First-principles data

Q: What does r2SCAN give for In$_9$Ni$_4$Pr$_{11}$ (110) (space group Cmmm, #65) (Pr termination above PrIn and, on the other side, PrIn termination above PrIn and In)?
A: The mean surface energy is 0.93 J/m² and the mean tensile surface stress averaged over directions is 0.8 N/m.

Task: estimate the r2SCAN result for CdCa$_2$P$_2$ (space group Cmc2$_1$, #36) (temp. 600 K).
Answer: lattice thermal conductivity within one 100 nm grain (a) 1.4 W/(m K), lattice thermal conductivity within one 100 nm grain (b) 0.84 W/(m K) and lattice thermal conductivity within one 100 nm grain (c) 1.0 W/(m K)

Task: estimate the r2SCAN result for NaI$_3$O$_8$ (space group P$\bar{4}$, #81) (remark: signs depend on the cell's orientation).
Answer: ions' part of the Pockels coefficient (r41) -15.4 pm/V, ions' part of the Pockels coefficient (r51) -5.74 pm/V, ions' part of the Pockels coefficient (r63) -2.17 pm/V and ions' part of the Pockels coefficient (r13) -1.73 pm/V

Task: estimate the HISS result for GaZnMn (space group P4/nmm, #129) (remark: doubtful).
Answer: lowest optical phonon at the zone centre (negative if imaginary) 62.80 cm⁻¹

Task: estimate the PBEsol + SOC result for MoSi2-type CuHf$_2$.
Answer: resistivity at 300 K (a) 25 μΩ cm and resistivity at 300 K (c) 42 μΩ cm

Task: estimate the HSE06 + SOC result for ZnMoN2 (space group P63mc).
Answer: electron effective mass 0.44 electron masses

Task: estimate the r2SCAN + SOC result for holes in gamma-lithium metaborate.
Answer: Seebeck coefficient at 300 K (doping 1e+18 per cm³) 692 μV/K, Seebeck coefficient at 300 K (doping 1e+19 per cm³) 495 μV/K, Seebeck coefficient at 300 K (doping 1e+20 per cm³) 300 μV/K and Seebeck coefficient at 300 K (doping 1e+21 per cm³) 133 μV/K

Task: estimate the r2SCAN result for TiVMoPt (space group F-43m).
Answer: log moment slope with log volume 4.64 and hydrostatic bulk modulus 206 GPa

Task: estimate the r2SCAN result for the 119Sn Mössbauer parameters of SnCaF$_4$ (space group P4/mmm, #123).
Answer: isomer shift against CaSnO3 or SnO2 (Sn) 4.71 mm/s, quadrupole splitting (Sn) 0.08 mm/s, field gradient Vzz (Sn) -0.92 ×10²¹ V/m² and field gradient's asymmetry (Sn) 0.00

Q: What does GFN1-xTB (tight binding) give for Cu$_7$W (space group Fm$\bar{3}$m, #225)?
A: The volume is 14.6 Å³ per atom.

Q: What does r2SCAN give for ZnGa2S4 (space group P-3m1)?
A: The volume is 19.6 Å³ per atom.

Q: What does r2SCAN+rVV10 shifted to the HSE06 gap give for SrSe$_3$ (space group Aea2, #41)?
A: The refractive index at long wavelengths is 2.60, the electronic permittivity is 6.76, the refractive index at 589 nm is 2.94, the birefringence at long wavelengths is 0.101, the birefringence at 589 nm is 0.424 and the onset of direct absorption at 1 per μm is 1.22 eV.